Computed values

ScTi₄N₅ (space group Immm) | HSE06 | calculated band gap: 0.00 eV
K₂NaInP₂ (space group Ibam), at 300 kelvin | r2SCAN+rVV10 | frequency ω at which the normalized cumulative κ_L reaches 50%: 42 cm⁻¹ | frequency ω at which the normalized cumulative κ_L reaches 90%: 120 cm⁻¹
MgNi4CoO8 (space group P-1) | r2SCAN+U | distance to the convex hull: 30 meV/atom | density: 5.31 g cm⁻³
chalcopyrite ZnGeP₂ (space group I4̄2d), P_Zn defect | r2SCAN with HSE06 band edges | PL band width W(300 K) for hole capture by the 0 state: 0.35 eV
SrY2F8 (space group P4/mmm) | r2SCAN | distance to the convex hull: 91 meV/atom | cohesive energy: 5.89 eV atom⁻¹ | density: 4.09 g cm⁻³
ZnBeSe₂ (space group I4̄2d), Al_Be defect, at the defect's most favorable μ limit | r2SCAN with HSE06 band edges | formation energy ΔE_f with the Fermi level at the center of the bandgap: 0.28 eV
ordered Bi₂Te₁.₅S₁.₅ (space group R3m) | strained cells' stresses (r2SCAN+D4) | longitudinal elastic stiffness given to AMSET: 54 GPa
Pd₈SnAs₂ (space group P1̄) | r2SCAN | formation energy: -0.42 eV atom⁻¹
P4/mmm TaRu(101) on Im-3m W(110) | r2SCAN+rVV10 | interfacial work of separation: 6.07 J/m² | shortest nearest-neighbor distance across the interface: 2.73 angstrom | work function of TaRu minus that of W: -0.377 eV
CsAuSe₃ (space group C2/c) | r2SCAN | average high-frequency dielectric constant ε_∞: 6.70 | orientationally averaged static dielectric constant ε(0): 9.3 | average polar phonon energy: 9 meV | ⟨ħω_ph⟩: 13 meV
YCuSe₂ (space group P2/m), Hᵢ defect, at the defect's most favorable μ limit | r2SCAN with HSE06 band edges (remark: further charges may be stable) | formation energy ΔE_f with the Fermi level at the center of the bandgap: 1.94 eV
C₂₃H₁₄N₂ (space group P2₁) | r2SCAN+rVV10 | atomic volume: 9.3 Å³/atom
Ba₃TiS₅ (space group I4/mcm), F_S defect, growth environment most conducive to this defect, lattice site 4c (0, 0, 0) | r2SCAN+rVV10 with HSE06 band edges | formation energy (charge +1, Fermi level at VBM): -0.95 eV | formation energy (charge 0, Fermi level at VBM): 1.16 eV
NbBe2 (space group Fd-3m), (110) surface, ending in half a plane of Be over NbBe | r2SCAN | vacuum work function: 4.53 eV
WCo₂Ni (space group P4/mmm) | PBEsol | lowest q = 0 optical phonon frequency ν_opt (minus sign if imaginary): 137.4 cm⁻¹
HfNi₂Si₂ (space group I4/mmm) | HSE06 | lowest q = 0 optical phonon frequency ν_opt (minus sign if imaginary): 141.6 cm⁻¹
ReAlGe (space group P4/nmm), carriers: holes | PBEsol, with HSE06's band energies | mobility of holes along the most favourable axis, computed using full matrix elements: 440 cm²/(V s) | in-plane hole mobility (ab plane of a tetragonal, trigonal or hexagonal crystal): 440 cm²/(V s) | μ_h along c (tetragonal, trigonal or hexagonal): 27 cm²/(V s) | hole weighted mobility μ_w (mobility × DOS mass^(3/2)): 130 cm²/(V s) | τ_m (holes): 61 fs | magnitude of the Seebeck coefficient at a hole concentration of 10¹⁸ cm⁻³ in that model: 380 μV K⁻¹
ordered Ba₀.₇₅Sr₀.₀₅Ca₀.₂(001) (space group P4/mmm), terminated by BaSr over 2 Ba | r2SCAN | vacuum work function: 2.42 eV
AgCd₂AlS₄ (space group I4̄2m), at 300 kelvin | r2SCAN | upper cut-off frequency enclosing 50% of the integrated spectral thermal conductivity κ(ω) for 100 nm grains: 34 cm⁻¹ | upper cut-off frequency enclosing 90% of the integrated spectral thermal conductivity κ(ω) for 100 nm grains: 90 cm⁻¹
Sr₂AlRuO₆ (space group Fm3̄m) | r2SCAN | avg. Bader charge (Sr): 1.63 e | avg. Bader charge (Al): 2.60 e | avg. Bader charge (Ru): 2.12 e | avg. Bader charge (O): -1.33 e
Np (space group P4/nmm) | PBEsol (remark: doubtful) | mean carrier speed at the Fermi energy: 2.164 10⁵ m/s
K2Be(C2O4)2 (space group Pnma) | r2SCAN | energy spacing of the two uppermost valence bands: 0.00 eV
tetragonal CdGeAs₂(100) on top of hexagonal AlN(0001)B, lattice match 2 | r2SCAN+rVV10 | interfacial work of separation: 1.64 J/m² | shortest nearest-neighbor distance across the interface: 1.92 angstrom | interface dipole potential step ΔV: 1.06 eV
IrIn₈Bi₂ (space group P1̄) | r2SCAN | resistivity × MFP, worst axis: 29.9 ×10⁻¹⁶ Ω m²